DFT results

When a (100)-oriented surface of tetragonal MnCd4S4Se (I-4, tetragonal) (13.8 Å film) is calculated with HSE, the computed band-gap energy is 1.68 eV. When orthorhombic Sc2Si (Pnma, orthorhombic) is calculated with r²SCAN, the elastic stiffness C11 is 134 GPa, the elastic stiffness C12 is 55.8 GPa, the elastic stiffness C13 is 50.5 GPa, the elastic stiffness C22 is 131 GPa, the elastic stiffness C23 is 58.3 GPa and the elastic stiffness C33 is 170 GPa. We ran r²SCAN on orthorhombic AuNiRuV (Pmmm, orthorhombic) (remark: doubtful) and found that its lowest ω_opt(Γ) (< 0 if imaginary) is 102.4 cm⁻¹. We ran r2SCAN+rVV10 on tetragonal RbCsBr2 (P4/mmm, tetragonal) and found that its m*_DOS (electrons) is 0.39 m0, its effective density of states in the conduction band at 300 K is 6e+18 per cm³, its energy of the next conduction band above the lowest one is 0.74 eV, its hole effective mass m_h* is 2.2 m0, its effective hole mass for density of states calculations is 15 m0 and its effective density of states for holes at T = 300 K is 1.5e+21 per cm³. When rhombohedral BaSr2As2O8 (R-3m, rhombohedral) is calculated with r²SCAN (remark: has imaginary modes), the most negative phonon frequency is -91 cm⁻¹, the ω_max is 886 cm⁻¹ and the maximum longitudinal phonon frequency at the Gamma point is 886 cm⁻¹. When orthorhombic zinc metatitanate (Cmc21, orthorhombic) is calculated with GGA-PBEsol (remark: without LO-TO splitting), the highest optical phonon frequency at Γ is 760 cm⁻¹. When orthorhombic GaMnSe3 (Cmc21, orthorhombic) is calculated with r2SCAN+rVV10, the monolayer work function is 5.54 eV, the monolayer total magnetic moment is 4 μB per formula unit, the single-layer thickness (outermost atoms, center to center) is 7.25 Å, the stacking period per layer in the parent crystal is 9.69 Å and the closest interlayer contact distance is 3.80 Å. When rhombohedral AgK6F12 (R-3, rhombohedral) is calculated with r²SCAN, the in-plane (ab) electron effective mass is 15 m0 and the electron effective mass along c is 12 m0. When a neutral vacant phosphorus site in hexagonal Ni2La2SbP (P-6m2, hexagonal) (24-atom cell) is calculated with OFR2, the density of electronic states g(E) within roughly 0.4 eV on either side of the Fermi level is 0.631 states/eV per atom. When O1-NiO2 (P-3m1) (at 600 K) is calculated with r2SCAN+U+rVV10, the median heat-carrier speed in the least thermally conductive direction is 1.6 km/s and the median lifetime of the phonons responsible for heat conduction along the hardest heat-flow direction is 14 ps. We ran time-dependent r2SCAN on orthorhombic ZnAgCa (Pnma, orthorhombic) and found that its position of the main maximum of −Im(1/ε) in TD-DFT is 11.8 eV. We ran HSE on rhombohedral LiSbTeO6 (R3, rhombohedral) and found that its computed minimum direct band gap is 3.24 eV.